First-principles data

Task: estimate the r²SCAN result for HgZn2Te3 [P3m1].
Answer: unit cell volume (6 atoms) 184.7 Å³

Q: What does PBE give for wurtz-stannite Cu2CdSiS4?
A: The unit cell volume is 313.4 Å³ and the number of formula units Z is 2.

Q: What does SevenNet-0 (machine-learned potential) give for CaZn2Sb2 [P-3m1]?
A: The unit cell volume (Z = 1) is 131.6 Å³.

Q: What does HSE06 give for Cd2SnSiBi4 [I-4]?
A: The conventional cell volume is 572.3 Å³ and the number of formula units Z is 2.

Q: What does PET-OMat-S (machine-learned potential) give for CdZnGe2P4 [I-4]?
A: The cell volume V (16 atoms) is 348.4 Å³.

Task: estimate the MACE-MPA-0+D3(BJ) (machine-learned potential) result for In2S2Se [Imm2].
Answer: unit cell volume (Z = 2) 270.9 Å³

Q: What does PBEsol give for tricopper silicide [P6_3/mmc]?
A: The cell volume V is 92.71 Å³ and the number of formula units Z is 2.

Q: What does r²SCAN give for AuRhO2 [R-3m]?
A: The unit cell volume (hexagonal axes, Z = 3) is 152.5 Å³.

Task: estimate the r2SCAN+rVV10 result for Ga(CO3)F [P2_1/m].
Answer: volume of the conventional unit cell (Z = 2) 125.3 Å³

Q: What does EAM (force field) give for Co2Pt2NiAl [C2/m]?
A: The volume of the conventional unit cell (12 atoms) is 155.1 Å³ and the volume per atom is 12.92 Å³.

Q: What does LDA give for 1T-hafnium disulphide [P-3m1]?
A: The volume of the unit cell (Z = 1) is 62.15 Å³.

Task: estimate the PET-MAD-S 1.6 (machine-learned potential) result for Cd3Zn3Se5Te [P3m1].
Answer: unit cell volume (Z = 1) 320.5 Å³ and volume per atom 26.71 Å³

Task: estimate the OFR2 result for LiMgPtSn [F-43m].
Answer: unit cell volume (Z = 4) 262.9 Å³ and volume per atom 16.43 Å³

Q: What does r²SCAN give for Ni3ZnGaSn [P-6m2]?
A: The unit cell volume is 89.40 Å³ and the number of atoms in the cell is 6.

Q: What does r2SCAN+rVV10 give for CrZrSe3F [C2/m]?
A: The cell volume V is 3033 Å³, the number of formula units Z is 24 and the volume per atom is 21.06 Å³.

Q: What does r²SCAN give for K2RuZnC6N6 [Fm-3m]?
A: The volume of the unit cell is 1183 Å³, the number of formula units Z is 4 and the volume per atom is 18.48 Å³.

Q: What does r²SCAN give for La3PbB [Pm-3m]?
A: The cell volume (5 atoms) is 153.0 Å³ and the volume per atom is 30.60 Å³.

Q: What does PBEsol give for h-TiAl2?
A: The volume of the unit cell is 186.8 Å³ and the number of formula units Z is 4.

Task: estimate the PBEsol result for TiRuCoNi [F-43m].
Answer: unit cell volume (Z = 4) 199.3 Å³

Task: estimate the r2SCAN+rVV10 result for Pb2PoSe [R-3m].
Answer: unit cell volume (hexagonal axes) 778.8 Å³ and number of atoms in the cell 24

Q: What does HSE06 give for RaCuScSe2S [Cmcm]?
A: The cell volume V (Z = 4) is 573.1 Å³.

Q: What does r²SCAN give for antifluorite dirubidium selenide?
A: The volume of the unit cell (12 atoms) is 522.1 Å³.

Task: estimate the SOGGA result for C15 TaV2.
Answer: volume of the conventional unit cell (Z = 8) 349.4 Å³ and volume per atom 14.56 Å³

Task: estimate the r2SCAN+U result for CuRuTeO6 [C2/c].
Answer: unit cell volume 405.7 Å³, number of formula units Z 4 and volume per atom 11.27 Å³